Simulation summary

Zr3TiO8 (space group C222) / PBE / energy of mixing ΔE_mix (reference states: TiO₂ and ZrO₂, both in space group I41/amd) 16.62 meV per atom